Calculated properties

dielectric-dependent PBE0 gives amorphous Zr0.8Sm0.2O1.38N0.35 on 4H-SiC (remark: a learned potential made the glass; 4f levels left out) a calculated energy gap of the insulator of 4.186 eV. dielectric-dependent PBE0 predicts that amorphous Zr0.7Al0.3O1.85 on GaN (remark: a learned potential made the glass) has a calculated energy gap of the insulator of 6.030 eV. dielectric-dependent PBE0 predicts that amorphous Si$_{0.8}$Ba$_{0.2}$O$_{1.8}$ on a GaN substrate (remark: a learned potential made the glass) has a calculated energy gap of the insulator of 7.85 eV. dielectric-dependent PBE0 gives amorphous Ta$_{0.9}$Er$_{0.1}$O$_{2.4}$ on a GaN substrate (remark: a learned potential made the glass; 4f levels left out) a calculated energy gap of the insulator of 5.622 eV. dielectric-dependent PBE0 gives amorphous In$_{2}$Ti$_{2}$O$_{7}$ on a Si substrate (remark: a learned potential made the glass; this method failed its lab check) a calculated energy gap of the insulator of 4.401 eV. dielectric-dependent PBE0 predicts that amorphous Sc0.8Hf0.2O1.6 on GaN (remark: a learned potential made the glass) has a calculated energy gap of the insulator of 5.975 eV. dielectric-dependent PBE0 predicts that amorphous AlN on a GaN substrate (remark: a learned potential made the glass) has a calculated energy gap of the insulator of 3.64 eV. dielectric-dependent PBE0 gives amorphous Ta0.8Mg0.2O2.2 on Si (remark: a learned potential made the glass; this method failed its lab check) a calculated energy gap of the insulator of 5.911 eV. dielectric-dependent PBE0 predicts that amorphous Hf$_{0.8}$Al$_{0.2}$O$_{1.9}$ on a Si substrate (remark: a learned potential made the glass; this method failed its lab check) has a calculated energy gap of the insulator of 6.390 eV. dielectric-dependent PBE0 predicts that amorphous Ba0.9Ga0.1O1.05 on 4H-SiC (remark: a learned potential made the glass) has a calculated energy gap of the insulator of 3.939 eV. dielectric-dependent PBE0 predicts that amorphous AlN$_{0.78}$O$_{0.33}$ on a GaN substrate (remark: a learned potential made the glass) has a calculated energy gap of the insulator of 4.36 eV.